Computed values

Formula & Symmetry & Theory & Remark & Total spin moment [μB per formula unit] \\
\hline
ReCoB & Pnma & r2SCAN meta-GGA & - & 0.00 \\
V$_8$FeCoZn$_2$ & I4/mmm & GGA-PBEsol & another spin order may be lower & 0.99 \\
Sc$_2$MnPt$_3$Si$_4$ & P$\bar{4}$m2 & r2SCAN meta-GGA & - & 0.00 \\
Sc$_2$Ti$_2$O$_7$ & C2/m & r2SCAN meta-GGA & - & 0.00 \\
MnPdGa$_4$ & P4$_2$/mmc & r2SCAN meta-GGA & - & 0.00 \\
Co$_8$N & Fm$\bar{3}$m & SOGGA & - & 11.03 \\
PdCdAs & F-43m & r2SCAN meta-GGA & - & 0.00 \\
Sr$_3$Mn$_2$O$_7$ & I4/mmm & r2SCAN meta-GGA & other calculations of this phase find no net moment & 6.04 \\
Hf$_3$ZrN & Cm & r2SCAN+rVV10 & - & 0.00 \\
GaHfTa$_2$N$_2$ & P6$_3$/mmc & r2SCAN meta-GGA & - & 0.00 \\
Pb$_5$ZrCr$_4$O$_{15}$ & Cmm2 & r2SCAN meta-GGA & - & 0.03 \\
Co2IrAg & Pmm2 & DFT-LDA & another spin order may be lower & 3.77 \\
CuCl & I41/a & r2SCAN meta-GGA & - & 0.00 \\
LuZrBi$_2$ & P$\bar{3}$m1 & r2SCAN+rVV10 & - & 0.00 \\
CoFe$_7$ & Fm$\bar{3}$m & HSE06 hybrid DFT & another spin order may be lower & 23.31 \\
LiYSeCl$_2$ & Cmcm & r2SCAN meta-GGA & - & 0.00 \\